DFT results

## NaI·2H2O (space group P-1)
HSE06 hybrid DFT results
calculated band-gap energy: 4.94 eV

## Si₁₁As₄ (space group P3̄m1, #164)
HSE06 hybrid DFT results
calculated band-gap energy: 1.08 eV

## CsNaNpCl6 (space group P-31c)
HSE06 hybrid DFT results
calculated band-gap energy: 3.76 eV

## LiTiTe₂ (space group P3̄m1, #164)
HSE06 hybrid DFT results
calculated band-gap energy: 0.90 eV

## AgSb₄ (space group P2₁/c, #14)
HSE06 hybrid DFT results
calculated band-gap energy: 0.00 eV

## La3RhO6 (space group R-3)
r2SCAN meta-GGA results
calculated band-gap energy: 1.72 eV

## titanium monosilicide (space group Cmcm, #63)
HSE06 hybrid DFT results
calculated band-gap energy: 0.00 eV
expt.: TiSi (Pnma): band gap 0 eV (metallic, no gap)

## CsK₂PdF₅ (space group P4/mbm, #127)
HSE06 hybrid DFT results
calculated band-gap energy: 4.66 eV